At the r2SCAN+U and HSE06 level, La2ZnCrO6 (space group P-1) shows a strongest IR peak position of 235 cm^-1, an IIR of the strongest band of 1351 km/mol, an infrared intensity sum of 11416 km/mol and a highest polar longitudinal optical phonon frequency of 713 cm^-1.